Computed values

[r2SCAN] PdGe on InAlAs2(001): interface energy per unit area = 0.79 J/m^2
[r2SCAN] Ti3PdC (C2/m): closest Ti–C contact distance = 2.06 angstrom, closest Ti–Pd contact distance = 2.62 angstrom
[r²SCAN with HSE06 band edges] calcium hafnium titanium oxide (CaHfTi₂O₇) (P-1, no. 2), Nb_{Ti} defect, 2i site at (0.13, 0.88, 0.25): ZPL (h⁺ capture at q = 0) = 3.87 eV, lattice relaxation energy for hole capture by the 0 charge state = 0.73 eV, average phonon energy ⟨ħω⟩ for hole trapping at a defect of charge 0 = 82 meV, Huang–Rhys factor (lower bound) for hole capture in the 0 charge state = 8.8, classical activation barrier to radiationless hole capture at a centre of charge 0 = 3.40 eV, emission maximum assuming radiative hole capture by a center of charge 0 = 3.14 eV
[r2SCAN] Pd-Be compound PdBe₅ (F-43m, no. 216): mass density = 4.72 g/cc, energy above the lowest-energy combination of other phases = -54 meV per atom, cohesion energy = 4.17 eV per atom, Fermi-level density of states = 0.15 per eV per atom [experiment: PdBe5 (phase not stated): density = 4.67 g/cm³ (X-ray density)]
[r²SCAN+rVV10] K3Ag2Br7 (I4/mmm): ε1 at 633 nm = -0.19, imaginary permittivity ε″ at 633 nm = 1.2
[r2SCAN] nickel gallium germanide (Ni₄GaGe) (Pmc2₁, no. 26): ε1 at 633 nm = -5.7, imaginary permittivity ε″ at 633 nm = 17
[r2SCAN] Y2AuAl (Amm2): ΔEf = -0.69 eV per atom
[r²SCAN+U] Ca3W2Si3O12 (Ia-3d): modulus of the W atomic spin moment with SO coupling = 1.49 μ_B
[r2SCAN] Sc-Cu-Al compound Sc₄Cu₃Al (P4/mmm, no. 123) (remark: metallic, and in good metals electrons carry most of the heat): Pugh's ratio B/G = 1.93, longitudinal acoustic velocity = 5.73 km/s, S-wave velocity VS = 3.17 km/s, mean sound speed = 3.54 km/s, Debye characteristic temperature = 404 K, minimum lattice thermal conductivity = 0.99 W/m·K
[r²SCAN, for the best-conducting or the mean polarisation] zirconium telluride (Zr₃Te) (I-4, no. 82) (remark: above a zero of ε1 at 0.49 eV that is too damped to count): Epl of the lowest plasmon mode (best-conducting or average polarization) = 17.54 eV
[r²SCAN with HSE06 band edges] beryllium zinc tin arsenide (BeZnSn₂As₄) (I-4, no. 82), Cr_{Sn} defect, 2d position, fractional coordinates 0, 0.5, 0.75: no. of unpaired electrons for defect charge 0 = 2, no. of unpaired electrons for defect charge -1 = 3, no. of unpaired electrons for defect charge -2 = 4
[HSE06] a-HfSiO₄, Te_{Hf} defect, avg. over sites (remark: this method failed its lab check; a learned potential made the glass): trap level Et − Ev (2+/+) = 1.39 eV, trap depth Ec − Et (2+/+) = 4.55 eV, trap level Et − Ev (+/0) = 0.86 eV, trap depth Ec − Et (+/0) = 5.08 eV, trap level Et − Ev (0/−) = 4.26 eV, trap depth Ec − Et (0/−) = 1.68 eV
[PBEsol] platinum aluminum germanide (PtAl₄Ge), film with its surfaces parallel to the (101) planes, slab thickness of about 14 Å, indexed in the ordered cell, Al atoms nearest the surface replaced with In: density of states N(E) averaged over approximately EF ± 0.2 eV = 0.321 states/eV per atom
[r²SCAN+U] chromium orthoborate (CrBO₃) (R-3c, no. 167), temp. 600 K: κL = 21 W/m·K, isotopically pure lattice thermal conductivity = 22 W/m·K, lattice thermal conductivity κL for 100 nm grains = 15 W/m·K, phonon thermal diffusivity = 5.4 mm²/s, heat capacity at constant volume (Cv) = 3.98 MJ/(m³ K), heat-capacity-weighted anharmonic linewidth-to-frequency ratio in percent = 1.4
[r²SCAN+D4] tellurium disulfide (TeS₂) (C2, no. 5): cell volume per atom = 27.5 Å^3/atom
[r²SCAN+U] Rb3WF6 (P4/mnc): magnetization M = 0.30 μB/atom